First-principles data

monoclinic Rb2SrUTe4 in P2/m, monoclinic
functional: r2SCAN+rVV10
volume of the conventional unit cell (8 atoms): 316.9 Å³

BaSrPo2 in P4/mmm
functional: PBEsol+D3
volume of the conventional unit cell (4 atoms): 161.9 Å³

monoclinic K3Na2Ag3Sn4O12 in C2/m, monoclinic
functional: DFT (r2SCAN)
volume of the conventional unit cell: 682.6 Å³
number of atoms in the cell: 48

Sn5Ge3Si2 in Cm
functional: DFT-PBE
volume of the conventional unit cell: 581.5 Å³
number of formula units Z: 2

orthorhombic Hg3MgSeTe3 in Pmm2, orthorhombic
functional: SOGGA
volume of the conventional unit cell (8 atoms): 259.6 Å³

MnAl3Ge in P21
functional: DFT (r2SCAN)
volume of the conventional unit cell (Z = 4): 300.4 Å³

tetragonal RbNa2ReO4 in I-4, tetragonal
functional: DFT (LDA)
volume of the conventional unit cell (Z = 2): 251.2 Å³
volume per atom: 15.70 Å³

monoclinic Ti2Mo in C2/m, monoclinic
functional: DFT (r2SCAN)
volume of the conventional unit cell: 98.52 Å³
number of formula units Z: 2

Sr4AuIn3 in Pmm2
functional: HSE12
volume of the conventional unit cell: 277.1 Å³
number of atoms in the cell: 8

cubic In3BN4 in P-43m, cubic
functional: PET-OMat-S (machine-learned potential)
volume of the conventional unit cell: 102.6 Å³
number of formula units Z: 1

monoclinic Mg2Zn2Se3Te in Cm, monoclinic
functional: PET-OMAD-S (machine-learned potential)
volume of the conventional unit cell: 351.8 Å³
number of formula units Z: 2

LiBC3 in Pmm2
functional: DFT (r2SCAN)
volume of the conventional unit cell (5 atoms): 43.10 Å³

hexagonal Ba4Al2Zr2O11 in P6_3/mmc, hexagonal
functional: DFT (r2SCAN)
volume of the conventional unit cell: 1111 Å³
number of formula units Z: 4

Ti13Ir8Sn3O4 in R-3m
functional: DFT (r2SCAN)
volume of the conventional unit cell (hexagonal axes, Z = 3): 1214 Å³

trigonal Rh2Cd3 in P-3m1, trigonal
functional: DFT (r2SCAN)
volume of the conventional unit cell: 94.62 Å³
number of formula units Z: 1
volume per atom: 18.92 Å³

orthorhombic SnPt3S4 in Pmmm, orthorhombic
functional: DFT-PBE
volume of the conventional unit cell (Z = 1): 170.1 Å³

orthorhombic FePd3Cu in Cmcm, orthorhombic
functional: DFT (r2SCAN)
volume of the conventional unit cell: 276.2 Å³
number of atoms in the cell: 20

monoclinic CoNiAl2 in P2_1, monoclinic
functional: DFT (r2SCAN)
volume of the conventional unit cell: 95.16 Å³
number of formula units Z: 2

hexagonal PbSiC2 in P6_3mc, hexagonal
functional: DFT (r2SCAN)
volume of the conventional unit cell (8 atoms): 114.2 Å³

cubic CaSn3Te4 in Pm-3m, cubic
functional: DFT (LDA)
volume of the conventional unit cell (Z = 1): 243.5 Å³

cubic Mg2CoH6 in Fm-3m, cubic
functional: DFT-PBEsol
volume of the conventional unit cell (Z = 4): 252.7 Å³
volume per atom: 7.020 Å³

orthorhombic Y3GaSi in Cmmm, orthorhombic
functional: DFT (r2SCAN)
volume of the conventional unit cell (20 atoms): 491.8 Å³

tetragonal Os2Al3 in I4/mmm, tetragonal
functional: PET-MAD-S 1.6 (machine-learned potential)
volume of the conventional unit cell (Z = 2): 136.8 Å³
volume per atom: 13.68 Å³

orthorhombic Ge2ON2 in Cmc2_1, orthorhombic
functional: DFT (r2SCAN)
volume of the conventional unit cell: 276.0 Å³
number of formula units Z: 4

rhombohedral Sc2AsPO6 in R3m, rhombohedral
functional: optB88-vdW
volume of the conventional unit cell (hexagonal axes, Z = 3): 434.6 Å³

BSeF in R3m
functional: r2SCAN+rVV10
volume of the conventional unit cell (hexagonal axes, 9 atoms): 141.3 Å³

orthorhombic TaAgPd in Ama2, orthorhombic
functional: DFT (r2SCAN)
volume of the conventional unit cell (12 atoms): 195.0 Å³

CO2 in Ibam
functional: DFT-PBEsol
volume of the conventional unit cell (Z = 12): 281.9 Å³

monoclinic Si5C4Ge in Cm, monoclinic
functional: DFT-PBEsol
volume of the conventional unit cell: 237.5 Å³
number of formula units Z: 2

monoclinic CaLu2Se4 in P2/m, monoclinic
functional: r2SCAN+rVV10
volume of the conventional unit cell (Z = 1): 187.2 Å³

trigonal Sc2Te3 in P-3m1, trigonal
functional: r2SCAN+D3(BJ)
volume of the conventional unit cell: 152.3 Å³
number of atoms in the cell: 5

orthorhombic Cd3ZnS2Se2 in Pmm2, orthorhombic
functional: DFT-PBEsol
volume of the conventional unit cell: 199.4 Å³
number of atoms in the cell: 8